Task: estimate the r2SCAN+rVV10 with HSE06 band edges result for a gallium-on-strontium antisite in Sr2GaAlSe5 (Cmc21) (site 4a at 0 0.12 0.38) (remark: further charges may be stable).
Answer: emission width at 300 K (hole capture at charge 0) 0.43 eV

Q: What does r²SCAN give for Mg3Pd3AgZn2 (P-62m)?
A: The permittivity at 633 nm (ε1) is -8.3 and the permittivity at 633 nm (ε2) is 15.

Q: What does r²SCAN give for ErPdSn (Pnma)?
A: The elastic constant (C11) is 153 GPa, the elastic constant (C12) is 54.8 GPa, the elastic constant (C13) is 62.1 GPa, the elastic constant (C22) is 169 GPa, the elastic constant (C23) is 114 GPa and the elastic constant (C33) is 173 GPa.

Q: What does r2SCAN+rVV10 give for AgIn4AlTe8 (P-42m)?
A: The rms displacement along one axis at 0 K (Ag) is 0.054 Å, the rms displacement along one axis at 0 K (In) is 0.044 Å, the rms displacement along one axis at 0 K (Al) is 0.056 Å and the rms displacement along one axis at 0 K (Te) is 0.043 Å.

Q: What does PBEsol give for SnPb5Si2 (Amm2)?
A: The formation energy is 0.37 eV per atom.

Q: What does r²SCAN give for tarbuttite (Zn2(PO4)(OH))?
A: The bulk modulus is 78 GPa.

Q: What does r2SCAN+rVV10 with HSE06 band edges give for the Ba4As2O (101)/CaMg2Sb2 (0001) interface?
A: The valence offset (film less substrate) is 0.000155 eV and the conduction offset (film less substrate) is -0.0416 eV.

Q: What does r²SCAN give for pyrochlore Nd2Tc2O7?
A: The formation energy is -2.66 eV per atom.

Q: What does r2SCAN+rVV10 give for a Si2N2O (010)/WSe2 (0001) stack?
A: The work of separation is 0.28 J/m², the shortest distance across is 3.14 Å and the interface dipole is 0.26 eV.

Task: estimate the r2SCAN+rVV10 result for C17H13F3N2O3S (P-1).
Answer: field gradient Vzz (S) 2.87 ×10²¹ V/m², field gradient's asymmetry (S) 0.23, quadrupole coupling size (S) 4.81 MHz and highest NQR line (S) 2.43 MHz

Task: estimate the PBEsol result for MoWB2O8 (P-4) (1 + 1 superlattice).
Answer: formation energy -1.96 eV per atom

Q: What does r2SCAN+U give for Na2CeYF8 (I-4m2)?
A: The formation energy is -3.98 eV per atom.

Q: What does r2SCAN+U give for CaMn2(P2O7)2 (P1)?
A: The energy above hull is 86 meV/atom and the density is 3.10 g/cm³.

Q: What does r²SCAN give for Ru (+1.5% uniaxial strain along [0001]) (remark: doubtful)?
A: The energy relative to the unstrained cell is 5.151 meV/atom.

Task: estimate the r²SCAN result for Rb4ThMo4O16 (C2/c).
Answer: electrons per atom (filled shells, Mo 4d) 3.4, band centre from the valence band top (filled shells, Mo 4d) -3.38 eV, electrons per atom (filled shells, O 2p) 4.8 and band centre from the valence band top (filled shells, O 2p) -1.71 eV

Q: What does r2SCAN+U give for Eu2NiMnO6 (P21/c)?
A: The formation energy is -2.51 eV per atom.